Calculated properties

[DFT (r2SCAN)] La2NiAl (R3m): unscreened free-carrier plasma energy ħω_p = 3.28 eV, smallest eigenvalue of the unscreened plasma frequency tensor = 3.20 eV, lowest plasmon energy ħω_pl = 12.15 eV, plasmonic quality factor −ε1/ε2 at 633 nm = 0.10, total solar absorptance of an opaque surface = 39 %, luminous transmittance T_lum for a 10 nm thin film = 19 %
[r2SCAN shifted to the HSE06 gap] Li2Nb4O11 (No. 15): direct absorption edge (α = 1 μm⁻¹) = 4.38 eV, calculated E_onset − Eg = 0.25 eV, direct absorption edge (α = 10 μm⁻¹) = 4.55 eV, direct optical absorption coefficient α at λ = 589 nm = 0.00 per μm, maximum theoretical PV efficiency for a 0.5-micrometer-thick absorber (direct absorption only) = 0.0 %
[DFT (r2SCAN)] HfAg (No. 129): formation energy from the elements = -0.12 eV/atom
[r2SCAN+rVV10] C13H10ClNO (No. 2): valence-band separation Ev1 − Ev2 = 0.00 eV
[DFT (r2SCAN)] SrGa2S4 (No. 66), calculated at 600 K: phonon thermal conductivity = 1.9 W/m·K, lattice thermal conductivity κl in the absence of isotopic disorder = 1.9 W/m·K, lattice thermal conductivity of a polycrystal with 100 nm grains = 1.5 W/m·K, lattice heat diffusivity = 1.1 mm²/s, CV/V = 1.69 MJ/(m³ K), Cv-weighted anharmonic phonon linewidth as % of frequency = 5.0
[DFT (r2SCAN)] PtAu14In (No. 38): NN Au–Au separation = 2.86 Å, minimum Pt–In interatomic distance = 2.87 Å
[DFT (PBEsol)] LaPd5Ag2 (No. 139), (100) slab, t_film = 4.2 Å: calculated Eg = 0.00 eV
[r2SCAN+U+rVV10] Al4V2O9 (No. 165): calculated lowest direct bandgap = 1.10 eV
[r2SCAN+rVV10] amorphous Ge29As12Te59 (remark: a learned potential made the glass; this method failed its lab check; its conductivities tend to be low): harmonic (Allen-Feldman) thermal conductivity at 100 K = 0.126 W/m·K, harmonic (Allen-Feldman) thermal conductivity at 150 K = 0.131 W/m·K, harmonic (Allen-Feldman) thermal conductivity at 200 K = 0.133 W/m·K, harmonic (Allen-Feldman) thermal conductivity at 250 K = 0.134 W/m·K, harmonic (Allen-Feldman) thermal conductivity at 400 K = 0.135 W/m·K, harmonic (Allen-Feldman) thermal conductivity at 500 K = 0.135 W/m·K
[DFT (r2SCAN)] NaAlMo2O8 (No. 15): electron effective mass along the a axis = 2.8 m0, electron m* (∥ b) = 3.0 m0
[DFT (r2SCAN)] BaGa2O4 (C2): O 2p electron count per atom (filled states) = 5.1, occupied O 2p band centre relative to the VBM = -1.43 eV
[r2SCAN with spin–orbit coupling] Ba2Zr7O16 (No. 148), positive charge carriers (holes): thermopower S with 1e+18 carriers/cm³ at 900 K = 812 uV/K, thermopower S with 1e+19 carriers/cm³ at 900 K = 613 uV/K, thermopower S with 1e+20 carriers/cm³ at 900 K = 416 uV/K, thermopower S with 1e+21 carriers/cm³ at 900 K = 225 uV/K
[r2SCAN+rVV10] Er3ScS6 (P21/m), (30-1) surface (remark: 4f levels left out): surface IP = 6.28 eV
[r2SCAN shifted to the HSE06 gap] La3Al2RhO9 (No. 164): static refractive index n(0) = 2.14, high-frequency dielectric constant = 4.57, n at 589 nm = 2.18, static electronic birefringence = 0.005, birefringence at 589 nm = 0.006, Abbe coefficient = 35
[DFT (r2SCAN)] MgTiNi4 (No. 216): density = 6.868 g cm⁻³, average nearest-neighbor distance = 2.491 Å, lattice parameter a = 6.671 Å, average distance from the Ti site to its 16 nearest neighbors = 2.797 Å
[r2SCAN+rVV10 shifted to the HSE06 gap] CH6N2OS (No. 14): direct absorption edge (α = 1 μm⁻¹) = 5.03 eV, calculated E_onset − Eg = 0.11 eV, direct absorption edge (α = 10 μm⁻¹) = 5.26 eV, direct optical absorption coefficient α at λ = 589 nm = 0.00 per μm, maximum theoretical PV efficiency for a 0.5-micrometer-thick absorber (direct absorption only) = 0.0 %
[DFT (r2SCAN)] Cu3SbSe4 (No. 215): average net Bader charge per Cu atom = 0.44 e, average net Bader charge per Sb atom = 1.02 e, average net Bader charge per Se atom = -0.58 e
[DFT (r2SCAN)] Y2ScMgN (No. 123): Y 4d electron count per atom (filled states) = 2.2, mean energy of the filled yttrium 4d states measured from the Fermi level = -1.57 eV, Sc 3d electron count per atom (filled states) = 1.7, mean energy of the filled scandium 3d states measured from the Fermi level = -1.80 eV, N 2p electron count per atom (filled states) = 4.2, mean energy of the filled nitrogen 2p states measured from the Fermi level = -3.87 eV
[r2SCAN with HSE06 band edges] Sr5Ti2N6 (No. 15), vacancy on the N sublattice, 8f site at (0.06, 0.48, 0.38): number of unpaired electrons in the +2 charge state = 1, number of unpaired electrons in the +1 charge state = 0.00, number of unpaired electrons in the 0 charge state = 1
[DFT (r2SCAN)] NaNd3GeS7 (P63): electron mass m* in the basal (ab) plane = 1.3 m0, conduction-band effective mass along c = 0.60 m0
[DFT (r2SCAN)] Y2Cu2O2TeS (No. 99): electron effective mass for density of states calculations = 0.47 m0, 300 K effective density of conduction-band states NC = 8.1e+18 cm^-3, energy of the next conduction band above the lowest one = 1.04 eV, hole effective mass mh* = 0.62 m0, density-of-states mass md* for holes = 4.0 m0, NV (300 K) = 2e+20 cm^-3
[DFT (r2SCAN)] Cr3GaN (No. 115): magnitude of CQ(N) = 0.303 MHz, N NQR frequency ν_NQR (highest line) = 0.227 MHz
[r2SCAN+SOC] ordered PbS0.5Se0.25Te0.25 (No. 6), neutral vacancy on the Te sublattice, 32-atom supercell, elemental reference states (remark: doubtful: it includes the strain energy of another functional's geometry): formation enthalpy = 1.54 eV
[DFT (r2SCAN)] Y3Ga4Al4 (No. 71): unscreened plasma frequency = 3.45 eV, RMS Fermi velocity = 4.82 ×10⁵ m/s, figure of merit ρ0λ = 21.9 ×10⁻¹⁶ Ω m², plasma frequency along the direction where it is lowest = 3.23 eV, maximum plasma energy ħω_p = 3.57 eV, electrical resistivity times electron mean free path (ρ·λ) for transport along the best axis = 20.0 ×10⁻¹⁶ Ω m²